Compound, Space group, Method, Volume of the conventional unit cell (24 atoms) [Å³]
InSbO4, Cmcm, r²SCAN, 347.7